{"compound": "Ni2CrMoO8", "space_group": "Amm2", "method": "r2SCAN", "cell volume V [Å³]": 285.1, "number of atoms in the cell": 24, "volume per atom [Å³]": 11.88}
{"compound": "triclinic K2U3WO12", "space_group": "P-1, No. 2", "method": "r²SCAN+U", "cell volume V (Z = 1) [Å³]": 336.2, "volume per atom [Å³]": 18.68}
{"compound": "tetragonal Co2Ni3", "space_group": "I4/mmm, No. 139", "method": "revTPSS", "cell volume V (Z = 2) [Å³]": 103.9}
{"compound": "Rb2ThBr6", "space_group": "P-3m1", "method": "r²SCAN+rVV10", "cell volume V (9 atoms) [Å³]": 323.2}
{"compound": "orthorhombic Ca2Pd2Sn", "space_group": "Immm, No. 71", "method": "MACE-MPA-0 (machine-learned potential)", "cell volume V (10 atoms) [Å³]": 234.3, "volume per atom [Å³]": 23.43}
{"compound": "Ba2SrInO", "space_group": "P4/mmm", "method": "r²SCAN+rVV10", "cell volume V [Å³]": 155.7, "number of atoms in the cell": 5, "volume per atom [Å³]": 31.13}
{"compound": "tetragonal HfNbC2", "space_group": "P4/mmm, No. 123", "method": "PBEsol", "cell volume V (4 atoms) [Å³]": 46.27}
{"compound": "rhombohedral PbMgSe2", "space_group": "R3m, No. 160", "method": "r²SCAN+rVV10", "cell volume V (hexagonal axes, 12 atoms) [Å³]": 344.5, "volume per atom [Å³]": 28.71}
{"compound": "MgCd3Hg2Te6", "space_group": "P3m1", "method": "MACE-MPA-0 (machine-learned potential)", "cell volume V [Å³]": 439.1, "number of atoms in the cell": 12}
{"compound": "monoclinic Ca2Ir2InSn3", "space_group": "Cm, No. 8", "method": "r²SCAN+D3(BJ)-ATM", "cell volume V [Å³]": 351.7, "number of formula units Z": 2}
{"compound": "cubic BaSr3O4", "space_group": "Pm-3m, No. 221", "method": "r2SCAN", "cell volume V [Å³]": 146.5, "number of atoms in the cell": 8}
{"compound": "monoclinic Pb3ZrTi2O9", "space_group": "Pm, No. 6", "method": "PBEsol", "cell volume V (Z = 1) [Å³]": 197.4}